intermetallic Cu2NiSn [Pm] by rSCAN → cell volume V 107.5 Å³, number of atoms in the cell 8, volume per atom 13.44 Å³
cubic antiperovskite Ca3GeO by SOGGA → cell volume V 101.9 Å³, number of formula units Z 1
Lu6PS4 [Cmcm] by PET-OMAD-S (machine-learned potential) → cell volume V (Z = 4) 862.0 Å³
L12 PdAu3 [Pm-3m] by EAM (force field) → cell volume V (Z = 1) 65.57 Å³
intermetallic Fe5Ni4 [I4/mmm] by r2SCAN meta-GGA → cell volume V (Z = 2) 202.5 Å³
calcium silver oxide (Ca5AgO6) [C2/m] by r2SCAN meta-GGA → cell volume V 326.9 Å³, number of atoms in the cell 24
ordered W0.5Mo0.5S2 [Amm2] by rVV10 → cell volume V 225.4 Å³, number of atoms in the cell 12
intermetallic Ti8Nb [I4/mmm] by r2SCAN meta-GGA → cell volume V 313.7 Å³, number of atoms in the cell 18